With PET-OMat-S (machine-learned potential), we obtain for La5BiSe4 (I4/m, no. 87) an average volume per atom of 30.2 A^3/atom.
With PET-OMat-S (machine-learned potential), we obtain for Sc3S4 (C2/m, no. 12) a compression modulus of 62 GPa.
Calculations on FePtBr6 (C2/c) with HSE yield a calculated band gap E_g of 1.99 eV.
With GGA-PBEsol, we obtain for RhCuTe4 (P2/m, no. 10) ([100] axis strained uniaxially by +1.6%) a lowest optical-branch frequency at the BZ center (negative for an imaginary mode) of 65.57 cm-1.
With PET-OMAD-S (machine-learned potential), we obtain for RhCuAl6 (Fm-3m, no. 225) a heat of formation of -0.26 eV per atom.
Calculations on Gd3MnAlS7 (P63, no. 173) with r²SCAN yield a V_zz(Gd) of -11.2 ×10²¹ V/m², a quadrupole asymmetry parameter for gadolinium of 0.32, a Gd quadrupolar coupling magnitude of 343 MHz, a highest-frequency Gd NQR line of 174 MHz, a V_zz(Mn) of -0.22 ×10²¹ V/m² and a quadrupole asymmetry parameter for manganese of 0.02.
Calculations on C15H12N2O6 (P-1, no. 2) with r2SCAN+rVV10 yield a heat of formation of -0.24 eV per atom.
With HSE06 with spin–orbit coupling, we obtain for electrons in RbReO4 (I41/a) a 600 K Seebeck coefficient when doped to 1e+18 carriers per cubic centimeter of -738 μV K⁻¹, a 600 K Seebeck coefficient when doped to 1e+19 carriers per cubic centimeter of -540 μV K⁻¹, a 600 K Seebeck coefficient when doped to 1e+20 carriers per cubic centimeter of -344 μV K⁻¹ and a 600 K Seebeck coefficient when doped to 1e+21 carriers per cubic centimeter of -166 μV K⁻¹.
With r²SCAN, we obtain for AgCrO4 (P21/c, no. 14) a smallest oxygen–oxygen separation d_min of 1.42 Å, a closest Cr–O contact distance of 1.62 Å and a closest Ag–O contact distance of 2.25 Å.
Calculations on Pd3Ga (P4/mbm, no. 127) with r²SCAN yield an abs. cross section per particle volume (small sphere in water, 400–700 nm) of 17 μm²/μm³ and an abs. cross section per particle volume (small sphere in water, 700–1350 nm) of 4.2 μm²/μm³.
With r²SCAN, we obtain for La7Ge3 (P63mc, no. 186) a net magnetic moment μ of 0.00 μB per atom.
Calculations on WO3 (Im-3, no. 204) with r2SCAN with spin–orbit coupling (remark: The undoped crystal's own electrons and holes change the coefficient by 10 μV/K or more up to 10¹⁹ per cm³ at 900 K, and the second set's often at heavier doping and lower temperature too. Those values, of which some even have their sign reversed, hang on the gap, and on giving electrons and holes the same relaxation time. r2SCAN usually makes a gap too narrow. HSE06 gives these bands a gap of 1.89 eV) yield an intrinsic conductivity per unit relaxation time (σ/τ) at T = 600 K of 0.00074 ×10¹⁸ per Ω m s and an intrinsic conductivity per unit relaxation time (σ/τ) at T = 900 K of 0.047 ×10¹⁸ per Ω m s.